Formula	Symmetry	System	Method	Remark	Result
PbS(110) (Fm-3m)/CaB2O4(001) (Pbcn) heterojunction	-	-	r2SCAN+rVV10 with HSE06 band edges	-	valence-band edge of PbS above that of CaB2O4 3.48 eV
Föppl-structure Li2O2	-	point defect H_{i}	r2SCAN with HSE06 band edges	-	zero-phonon line for electron capture in charge state 0 3.20 eV; lattice relaxation energy for electron capture by the 0 charge state 1.88 eV; photoluminescence peak energy for radiative recombination of a conduction-band electron with the defect in charge state 0 1.33 eV; emission FWHM at 300 K for electron capture in charge state 0 0.85 eV
VCr2B6	P6/mmm	-	r²SCAN	-	V-site V_zz 2.27 ×10²¹ V/m²; η of the EFG at V 0.00; abs(C_Q) for V 2.86 MHz; highest-frequency V NQR line 0.612 MHz; Cr-site V_zz 0.24 ×10²¹ V/m²; η of the EFG at Cr 0.00
GaNdO3	Pnma	-	PBE+D3	the highest polar mode's	ω_TO(Γ) 569 1/cm
MgNi2Sn	Fm-3m	(111) slab, terminated by a half layer of Mg, with Ni beneath	r²SCAN	-	surface energy γ 1.46 J/m2
AsAu2InSe4	P1	-	HLE17	doubtful	electron band mass 0.59 m_0
AsCdK	P4/nmm	-	r2SCAN+rVV10	-	bulk-to-shear modulus ratio 1.79; longitudinal wave velocity 3.50 km s⁻¹; shear sound velocity 1.98 km s⁻¹; average speed of sound 2.20 km s⁻¹; θ_D 218 K; κ_L,min 0.46 W/(m·K)
In2Al3AsSb4	Cm	-	PBEsol+D3(BJ)	-	hole effective mass m_h* harmonically averaged over directions 0.102 m_0
AuPt2	P-3m1	-	r²SCAN	-	heat of formation 0.04 eV per atom
Fe3Ni	P4/mmm	-	r²SCAN	-	absorption cross section per unit volume of a small sphere in water from 400 to 700 nm 16 μm²/μm³; absorption cross section per unit volume of a small sphere in water from 700 to 1350 nm 4.6 μm²/μm³
Cl6Pb2V	R-3	-	r2SCAN+U+rVV10	-	effective mass of conduction electrons within the a–b plane 0.69 m_0; electron effective mass m_e* along the c direction 0.41 m_0
AsBiPd4	C2/c	-	r²SCAN	-	unscreened free-electron (Drude) plasma energy 4.48 eV; lowest unscreened intraband plasma energy over electric-field directions 3.31 eV; ħω of the lowest plasmon 16.77 eV; localised surface plasmon Q factor (−ε_1/ε_2) for 633 nm light 0.14; solar absorptivity of the opaque material 40 %; visible light transmittance of a 10 nm film 26 %